DFT results

At the PBE+U level, Ba$_{5}$Ni$_{4}$CO$_{13}$ (Pm) shows a conventional cell volume of 328.7 Å³ and a number of formula units Z of 1. At the PBEsol level, MoPt (Pm$\bar{3}$m) shows a conventional cell volume (2 atoms) of 30.97 Å³. At the PET-OMat-S (machine-learned potential) level, YCr$_{2}$Ge$_{2}$ (I4/mmm) shows a conventional cell volume (10 atoms) of 168.2 Å³ and a volume per atom of 16.82 Å³. At the PBEsol level, Ni$_{3}$Sb (P6$_{3}$/mmc) shows a conventional cell volume (Z = 2) of 99.46 Å³. At the r2SCAN level, Sr$_{2}$Ir$_{3}$PdGe$_{4}$ (P$\bar{4}$m2) shows a conventional cell volume of 190.4 Å³ and a number of formula units Z of 1. At the HSE12s+SOC level, W$_{2}$N (P6$_{3}$/mmc) shows a conventional cell volume of 71.48 Å³ and a number of formula units Z of 2. According to Stillinger-Weber (force field), Cd$_{3}$SSe$_{2}$ (P31m) has a conventional cell volume of 320.4 Å³ and a number of atoms in the cell of 12. At the r2SCAN+U level, Li7Mn2Sn4O14 (C2) shows a conventional cell volume (54 atoms) of 561.1 Å³.